Calculated properties

We ran HSE06 with spin–orbit coupling on GaAs0.0625P0.9375/GaAs0.4375P0.5625 on GaAs0.375P0.625(001) and found that its electron barrier from the first layer into the second is 0.192 eV, its hole barrier from the first layer into the second is -0.176 eV, its calculated first layer's gap is 2.00 eV and its calculated second layer's gap is 2.02 eV. We ran HSE06 with spin–orbit coupling on the Zn0.5Mg0.5S0.4375Se0.5625/ZnS1−xSex (x = 0.8125) heterojunction on ZnSe(001) and found that its electron barrier from the first layer into the second is -0.202 eV, its hole barrier from the first layer into the second is -0.577 eV, its calculated first layer's gap is 3.18 eV and its calculated second layer's gap is 2.40 eV. When the β-Ga2O3/β-AlGaO3 heterojunction on β-Al0.75Ga1.25O3(−201) is calculated with a dielectric-dependent hybrid with spin–orbit coupling, the electron barrier from the first layer into the second is 0.859 eV, the calculated first layer's gap is 5.210 eV and the calculated second layer's gap is 6.275 eV. We ran HSE06 with spin–orbit coupling on the AlAs1−xSbx (x = 0.5625)/InxGa1−xAs (x = 0.5625) heterojunction on InP(001) and found that its electron barrier from the first layer into the second is -0.908 eV, its hole barrier from the first layer into the second is 0.029 eV, its calculated first layer's gap is 1.480 eV and its calculated second layer's gap is 0.601 eV. We ran HSE06 with spin–orbit coupling on the AlxGa1−xAs (x = 0.375)/GaAs heterojunction on Al0.375Ga0.625As(001) and found that its electron barrier from the first layer into the second is -0.291 eV, its hole barrier from the first layer into the second is -0.223 eV, its calculated first layer's gap is 1.807 eV and its calculated second layer's gap is 1.293 eV. We ran HSE06 with spin–orbit coupling on the Si1−xGex (x = 0.75)/Ge heterojunction on Si0.25Ge0.75(001) and found that its electron barrier from the first layer into the second is 0.0336 eV, its hole barrier from the first layer into the second is -0.254 eV, its calculated first layer's gap is 0.925 eV and its calculated second layer's gap is 0.704 eV. We ran HSE06 with spin–orbit coupling on the ZnS1−xTex (x = 0.5)/Zn0.9375Mg0.0625S0.3125Se0.6875 heterojunction on GaAs(001) and found that its electron barrier from the first layer into the second is -0.344 eV, its hole barrier from the first layer into the second is 0.711 eV, its calculated first layer's gap is 2.15 eV and its calculated second layer's gap is 2.52 eV. We ran HSE06 with spin–orbit coupling on the Si1−xGex (x = 0.1875)/Si1−xSnx (x = 0.0625) heterojunction on Si0.75Ge0.25(001) and found that its electron barrier from the first layer into the second is -0.007 eV, its hole barrier from the first layer into the second is -0.033 eV, its calculated first layer's gap is 1.007 eV and its calculated second layer's gap is 0.967 eV. When the AlAs1−xSbx (x = 0.5)/InxGa1−xAs (x = 0.625) heterojunction on InP(001) is calculated with HSE06 with spin–orbit coupling, the electron barrier from the first layer into the second is -0.979 eV, the hole barrier from the first layer into the second is -0.051 eV, the calculated first layer's gap is 1.566 eV and the calculated second layer's gap is 0.536 eV. When the Si1−xSnx (x = 0.03125)/Si1−xGex (x = 0.1875) heterojunction on Si0.4375Ge0.5625(001) is calculated with HSE06 with spin–orbit coupling, the electron barrier from the first layer into the second is 0.0725 eV, the hole barrier from the first layer into the second is -0.0482 eV, the calculated first layer's gap is 0.782 eV and the calculated second layer's gap is 0.806 eV. When GaN/In0.1875Al0.6875Ga0.125N on GaN(0001) is calculated with HSE06 with spin–orbit coupling, the electron barrier from the first layer into the second is 0.234 eV, the calculated first layer's gap is 3.223 eV and the calculated second layer's gap is 3.781 eV. We ran HSE06 with spin–orbit coupling on the In0.625Al0.375As0.3125P0.6875/MgS1−xSex (x = 0.3125) heterojunction on GaAs(110) (remark: this method failed a lab check: barrier for electrons) and found that its electron barrier from the first layer into the second is 0.342 eV. We ran HSE06 with spin–orbit coupling on the In0.3125Ga0.6875As0.75P0.25/InxGa1−xP (x = 0.625) heterojunction on GaAs(001) and found that its electron barrier from the first layer into the second is 0.176 eV, its hole barrier from the first layer into the second is 0.408 eV, its calculated first layer's gap is 1.161 eV and its calculated second layer's gap is 1.745 eV. When GaAs0.8125P0.1875/In0.375Al0.0625Ga0.5625P on GaAs(001) is calculated with HSE06 with spin–orbit coupling, the electron barrier from the first layer into the second is 0.194 eV, the hole barrier from the first layer into the second is 0.396 eV, the calculated first layer's gap is 1.459 eV and the calculated second layer's gap is 2.049 eV. We ran HSE06 with spin–orbit coupling on In0.75Ga0.25P/In0.625Ga0.375P on In0.75Ga0.25P(110) and found that its electron barrier from the first layer into the second is 0.0290 eV, its hole barrier from the first layer into the second is -0.0259 eV, its calculated first layer's gap is 1.56 eV and its calculated second layer's gap is 1.57 eV. We ran HSE06 with spin–orbit coupling on the InxGa1−xAs (x = 0.625)/InxGa1−xAs (x = 0.3125) heterojunction on In0.375Al0.625As(001) and found that its electron barrier from the first layer into the second is 0.107 eV, its hole barrier from the first layer into the second is 0.0546 eV, its calculated first layer's gap is 0.557 eV and its calculated second layer's gap is 0.719 eV. We ran HSE06 with spin–orbit coupling on the Hg0.1875Zn0.8125S0.9375Se0.0625/Zn0.5625Mg0.4375S0.625Te0.375 heterojunction on ZnSe(001) and found that its electron barrier from the first layer into the second is 0.621 eV, its hole barrier from the first layer into the second is -0.789 eV, its calculated first layer's gap is 2.268 eV and its calculated second layer's gap is 2.100 eV. We ran a dielectric-dependent hybrid with spin–orbit coupling on the SrTiO3/SrZrxGe1−xO3 (x = 0.25) heterojunction on Sr0.5Pb0.5TiO3(001) (remark: this method failed a lab check: barrier for electrons) and found that its electron barrier from the first layer into the second is 0.947 eV. When the In0.9375Al0.0625As0.5P0.5/In0.4375Ga0.5625As0.5625P0.4375 heterojunction on InP(001) is calculated with HSE06 with spin–orbit coupling, the electron barrier from the first layer into the second is 0.071 eV, the hole barrier from the first layer into the second is -0.099 eV, the calculated first layer's gap is 0.972 eV and the calculated second layer's gap is 0.944 eV. When the GaN/InxAl1−xN (x = 0.125) heterojunction on AlN(0001) is calculated with HSE06 with spin–orbit coupling, the electron barrier from the first layer into the second is 0.595 eV, the calculated first layer's gap is 3.325 eV and the calculated second layer's gap is 4.462 eV. We ran HSE06 with spin–orbit coupling on the Al0.0625Ga0.9375As0.5625Sb0.4375/In0.5Al0.0625Ga0.4375As heterojunction on In0.375Al0.625As(001) and found that its electron barrier from the first layer into the second is -0.418 eV, its hole barrier from the first layer into the second is 0.364 eV, its calculated first layer's gap is 0.845 eV and its calculated second layer's gap is 0.791 eV. When the InxGa1−xAs (x = 0.625)/AlAs heterojunction on In0.375Al0.625As(001) is calculated with HSE06 with spin–orbit coupling, the electron barrier from the first layer into the second is 0.666 eV, the hole barrier from the first layer into the second is 0.515 eV, the calculated first layer's gap is 0.557 eV and the calculated second layer's gap is 1.74 eV. We ran HSE06 with spin–orbit coupling on the In0.8125Al0.1875As0.6875Sb0.3125/Al0.5Ga0.5As0.5Sb0.5 heterojunction on GaSb(001) and found that its electron barrier from the first layer into the second is 0.640 eV, its hole barrier from the first layer into the second is -0.038 eV, its calculated first layer's gap is 0.424 eV and its calculated second layer's gap is 1.026 eV. When the β-AlInxGa1−xO3 (x = 0.25)/β-Al0.25In0.25Ga1.5O3 heterojunction on β-Ga2O3(001) is calculated with a dielectric-dependent hybrid with spin–orbit coupling, the electron barrier from the first layer into the second is -0.536 eV, the calculated first layer's gap is 5.706 eV and the calculated second layer's gap is 5.036 eV.